## tetragonal barium americium hafnium oxide (Ba2AmHfO6) (#123)
HSE06 with independent particles results
HSE06 high-frequency dielectric constant in the independent-particle approximation: 4.11
absorption coefficient α at λ = 193 nm from the HSE06 band structure: 30.96 per μm